First-principles data

Li2AgBi (F-43m)
functional: HSE06
volume of the unit cell: 313.3 Å³
number of formula units Z: 4
volume per atom: 19.58 Å³

AlW<sub>3</sub>O<sub>8</sub> (P-1, no. 2)
functional: r2SCAN+U
unit cell volume (Z = 2): 256.3 Å³

Ta<sub>2</sub>WO<sub>6</sub> (P4<sub>2</sub>/mnm, no. 136)
functional: PET-OMat-S (machine-learned potential)
remark: doubtful: it relaxed to a cell whose proportions differ from the given one's by over 8%
volume of the conventional unit cell (18 atoms): 221.8 Å³

ordered Pb₂CdTe₀.₅S₀.₅Se₂ (C2)
functional: HSE06
cell volume V: 667.1 Å³
number of atoms in the cell: 24

CuPt-ordered AlGaAs<sub>2</sub> (R3m, no. 160)
functional: PBEsol
conventional cell volume (hexagonal axes): 273.8 Å³
number of formula units Z: 3
volume per atom: 22.81 Å³

W<sub>2</sub>Co (I4/mcm, no. 140)
functional: HSE06
unit cell volume: 165.8 Å³
number of atoms in the cell: 12
volume per atom: 13.82 Å³

TaNb<sub>2</sub>Mo<sub>3</sub> (P2/m, no. 10)
functional: r2SCAN
volume of the unit cell (Z = 1): 100.1 Å³

Ba4Gd2Co2O11 (C2)
functional: r2SCAN
unit cell volume (Z = 2): 636.5 Å³
volume per atom: 16.75 Å³